Computed values

With r2SCAN, we obtain for O-site F neighboring O-site F (FO–FO) in MgO a binding energy (> 0 is attractive) for (F_O–F_O)^2+ formed from F_O^+ + F_O^+ of -0.45 eV.

With r2SCAN with HSE06 band edges, we obtain for a Ga vacancy (VGa) in CuGa3As2Se2 (P-4m2, No. 115) (site 1d at 0 0 0.5, in the growth that favours it most) a formation energy (E_F = E_g/2) of 2.20 eV.

Calculations on La2MgAu4Al3 (P-4m2, No. 115) with r2SCAN yield a lanthanum 5d occupation number per atom of 2.2, an E_F-referenced center of mass of the occupied La 5d partial DOS of -2.19 eV, a lanthanum 4f occupation number per atom of 0.1, an E_F-referenced center of mass of the occupied La 4f partial DOS of -1.88 eV, a gold 5d occupation number per atom of 9.6 and an E_F-referenced center of mass of the occupied Au 5d partial DOS of -5.23 eV.

With r2SCAN with HSE06 band edges, we obtain for H on O's site in alpha-quartz SiO2 (P3221) a zero-phonon transition energy for hole capture by the q = 0 defect of 4.98 eV, a relaxation energy for hole capture in charge state 0 of 1.46 eV, an average phonon energy ⟨ħω⟩ for hole trapping at a defect of charge 0 of 84 meV, a classical NMP hole-capture barrier (initial charge state 0) of 2.13 eV, an emission maximum assuming radiative hole capture by a center of charge 0 of 3.52 eV and an emission bandwidth at room temperature for hole capture by a center of charge 0 of 0.85 eV.

With HSE06, we obtain for Ba4Mg(CN2)4F2 (001) (P21/c, No. 14) (BaN2 termination above C, from the bulk band edges) a VBM depth below vacuum of 4.94 eV.

Calculations on Na2CuScF7 (Pnma, No. 62) with r2SCAN yield an rms displacement of Sc along the a axis at 298 K of 0.080 Å, a root-mean-square displacement of scandium atoms along b at 298 K of 0.085 Å, a Sc c-axis RMS displacement at 298 K of 0.088 Å, an rms displacement of F along the a axis at 298 K of 0.116 Å, a root-mean-square displacement of fluorine atoms along b at 298 K of 0.118 Å and a F c-axis RMS displacement at 298 K of 0.129 Å.

With r2SCAN, we obtain for Fe2Pd3Au3 (Pmmm) a Fe 3d contribution to N(E_F) in states per eV per Fe atom of 0.76, a Pd 4d contribution to N(E_F) in states per eV per Pd atom of 0.16 and an Au 5d contribution to N(E_F) in states per eV per Au atom of 0.063.

Calculations on GdCBr (C2/m, No. 12) with r2SCAN+rVV10 yield a volume dependence of the magnetic moment, ∂ln m/∂ln V of 0.02 and a bulk modulus (K) of 30.7 GPa.